At the PBE+D3 level, BiSb₃Se₃Te₃ (R3m) shows a conventional cell volume (hexagonal axes) of 921.6 Å³ and a number of atoms in the cell of 30.
At the r2SCAN meta-GGA level, VMn₂Tl₂Se₄ (C2/m) shows a unit cell volume (18 atoms) of 439.0 Å³ and a volume per atom of 24.39 Å³.
At the r2SCAN meta-GGA level, Na₂PO₃ (C2/m) shows a volume of the unit cell of 313.0 Å³ and a number of atoms in the cell of 24.
According to r2SCAN meta-GGA, Zn₄Mg₄Ba₃ (Immm) has a conventional cell volume of 623.7 Å³ and a number of formula units Z of 2.
According to revPBE, Pb₂SSe (R-3m) has a volume of the unit cell (hexagonal axes) of 357.6 Å³ and a number of formula units Z of 3.
According to DFT (PBE), NbKO₂S (P4mm) has a unit-cell volume (5 atoms) of 94.77 Å³ and a volume per atom of 18.95 Å³.
At the r2SCAN meta-GGA level, MnLaGe (P4/nmm) (remark: doubtful: it relaxed to a cell whose proportions differ from the given one's by over 8%) shows a volume of the conventional unit cell (Z = 2) of 138.3 Å³.
According to r2SCAN meta-GGA, W₃Nb (Fm-3m) has a unit-cell volume of 260.9 Å³ and a number of formula units Z of 4.
According to MACE-MPA-0 (machine-learned potential), Au₂Ni (Cmcm) has a unit cell volume of 188.6 Å³, a number of formula units Z of 4 and a volume per atom of 15.72 Å³.
At the MACE-MPA-0 (machine-learned potential) level, VSrSb₂ (I4/mmm) shows a volume of the unit cell (16 atoms) of 444.1 Å³ and a volume per atom of 27.76 Å³.
According to r2SCAN meta-GGA, La₅Ge₃ (P6₃/mcm) has a volume of the conventional unit cell of 491.4 Å³, a number of formula units Z of 2 and a volume per atom of 30.71 Å³.
At the r2SCAN meta-GGA level, ScCaSe₂ (R-3m) shows a unit-cell volume (hexagonal axes, Z = 3) of 273.6 Å³.
At the DFT (PBEsol) level, Sn₂SiC (Cm) shows a unit cell volume of 309.2 Å³ and a number of atoms in the cell of 16.
According to r2SCAN meta-GGA, NbTa₄C₅ (I4/m) has a cell volume of 222.8 Å³, a number of formula units Z of 2 and a volume per atom of 11.14 Å³.
According to DFT (PBEsol), AlAg₂Sr (R3m) has a conventional cell volume (hexagonal axes) of 294.3 Å³ and a number of formula units Z of 3.
At the r2SCAN+rVV10 level, Ba3BiO (Pm-3m) shows a unit cell volume of 158.5 Å³ and a number of atoms in the cell of 5.
According to HSE06 hybrid DFT, CN (Pnnm) has a conventional cell volume of 48.51 Å³, a number of atoms in the cell of 8 and a volume per atom of 6.064 Å³.
According to DFT (PBEsol), MoCrO₆ (P4mm) has a cell volume V of 107.4 Å³ and a number of formula units Z of 1.
At the r2SCAN meta-GGA level, Ir₂MnCr (Pmm2) shows a volume of the conventional unit cell of 54.60 Å³ and a number of formula units Z of 1.
According to r2SCAN meta-GGA, GaLi₂BS₄ (I-4) has a unit cell volume of 278.6 Å³ and a number of atoms in the cell of 16.
At the r2SCAN meta-GGA level, In3WO6 (P-1) shows a unit-cell volume of 287.2 Å³, a number of atoms in the cell of 20 and a volume per atom of 14.36 Å³.
According to optB88-vdW, CsCl-type CuPd has a unit cell volume of 27.42 Å³ and a number of atoms in the cell of 2.
At the DFT-LDA level, Ca2Co3Cd (R-3m) shows a cell volume (hexagonal axes) of 288.0 Å³ and a number of formula units Z of 3.
At the r2SCAN meta-GGA level, AgAu3Zn4 (R-3m) shows a unit-cell volume (hexagonal axes) of 374.4 Å³ and a number of atoms in the cell of 24.
At the DFT (PBEsol) level, Pt₇Li (Fm-3m) shows a unit cell volume (32 atoms) of 464.7 Å³.
According to r2SCAN meta-GGA, Sn₃Au₄MgCa₂ (P-4m2) has a volume of the conventional unit cell of 235.6 Å³, a number of formula units Z of 1 and a volume per atom of 23.56 Å³.
According to r2SCAN meta-GGA, NiLiB (P2₁/c) has a cell volume V (Z = 4) of 125.8 Å³.
According to r2SCAN meta-GGA, PdFe₃ (P4/mmm) has a unit cell volume of 102.3 Å³ and a number of atoms in the cell of 8.
According to DFT (PBEsol), Zr6C2N3O (C2/m) has a unit cell volume of 291.3 Å³ and a number of formula units Z of 2.
At the Stillinger-Weber (force field) level, ZnHgCdTe₃ (Imm2) shows a unit cell volume of 382.8 Å³ and a number of formula units Z of 2.
According to r2SCAN meta-GGA, Rh₂HfEu (P4/mmm) has a cell volume (Z = 1) of 77.16 Å³.
At the HSE06 hybrid DFT level, PtBaNaF (P4/nmm) shows a cell volume of 189.6 Å³, a number of atoms in the cell of 8 and a volume per atom of 23.70 Å³.